Within HSE06 hybrid DFT, NaLaO(OH)2 [Fmmm] is found to have a unit-cell volume (Z = 8) of 747.6 Å³ and a volume per atom of 13.35 Å³.
Within r2SCAN meta-GGA, CsO3 [P21] is found to have a unit-cell volume of 157.8 Å³ and a number of formula units Z of 2.
WMoCo2 [Cmmm] was studied in AM05, where its unit-cell volume (8 atoms) equals 100.4 Å³.
Within HSE06 hybrid DFT, Mg3ZnCd2Se3Te3 [Cm] is found to have a unit-cell volume of 714.2 Å³ and a number of formula units Z of 2.